Within DFT-r2SCAN, Tb5DyN6 [C2/m, no. 12] is found to have an electron density-of-states effective mass of 0.52 m_0, a 300 K effective density of conduction-band states NC of 9.5e+18 cm^-3, an energy separation between the two lowest conduction bands of 1.43 eV, a hole mass of 0.49 m_0, a density-of-states mass md* for holes of 1.2 m_0 and a VB effective density of states at 300 K of 3.2e+19 cm^-3.
Within r2SCAN+rVV10, C4H12Cl2FeO4 [P21/c] is found to have a hull distance of 125 meV atom⁻¹, an E_coh of 4.03 eV atom⁻¹ and a ρ_calc of 1.90 g/cm^3.
Within DFT-HSE06, Mg2HgZn2O5 [R3m] (at 6 GPa) is found to have a calculated smallest valence-to-conduction band gap at the same k-point of 1.280 eV.
A lanthanum monovacancy in β-La2WO6 [P212121, no. 19] (Wyckoff position 4a (0.24, 0.05, 0.17)) was studied in DFT-HSE06 (remark: further charges may be stable), where its (3+/2+) level relative to the valence band maximum equals 0.94 eV, its (3+/2+) level's depth below the conduction band minimum equals 3.81 eV, its (2+/1+) level relative to the valence band maximum equals 0.98 eV, its (2+/1+) level's depth below the conduction band minimum equals 3.77 eV, its (1+/0) level relative to the valence band maximum equals 1.57 eV and its (1+/0) level's depth below the conduction band minimum equals 3.17 eV.
BaLaBiCuO5 [P4mm, no. 99] was studied in r2SCAN shifted to the HSE06 gap, where its long-wavelength refractive index equals 2.46, its optical dielectric constant equals 6.03, its real part of the complex refractive index at 589 nm equals 2.09, its Δn(λ → ∞) equals 0.215, its 589 nm birefringence equals 0.335 and its direct absorption edge (α = 1 μm⁻¹) equals 1.73 eV.
BaCaHf2O6 [Imm2, no. 44] was studied in DFT-r2SCAN (remark: without LO-TO splitting), where its highest phonon wavenumber at q = 0 (without LO–TO splitting) equals 805 cm⁻¹.
C10H12N2O3S [P-1, no. 2] was studied in r2SCAN+rVV10, where its hull distance equals 211 meV atom⁻¹, its E_coh equals 4.76 eV atom⁻¹ and its ρ_calc equals 1.56 g/cm^3.
La3Ag9Au2 [Immm, no. 71] was studied in DFT-r2SCAN, where its PDOS(EF) of lanthanum 5d orbitals per eV per atom of La equals 1.08, its PDOS(EF) of lanthanum 4f orbitals per eV per atom of La equals 0.14, its PDOS(EF) of silver 4d orbitals per eV per atom of Ag equals 0.041 and its PDOS(EF) of gold 5d orbitals per eV per atom of Au equals 0.061.